Simulation summary

r2SCAN+rVV10 run on Rb₄La₃USe₈ [R3̄m, rhombohedral] finished: unit cell volume (hexagonal axes) = 1596 Å³, number of formula units Z = 3
DFT (PBE) run on SnSi₅Ge₃C₃ [Cm, monoclinic] finished: unit-cell volume = 397.1 Å³, number of formula units Z = 2